At the r2SCAN level, CsLuCd3Te5 (R3m) shows a total spin moment per formula unit of 0.00 μB.

At the r²SCANh level, Ge15 O48 Si1 Zn16 (R3) shows a M_tot of 0.00 μB per formula unit.

At the HSE06 level, wurtzite ZnS (P63mc) shows a total magnetic moment of 0.00 μB per formula unit.

At the r2SCAN level, Cu1 Lu1 Mg1 (P-62m) shows a total spin moment per formula unit of 0.00 μB.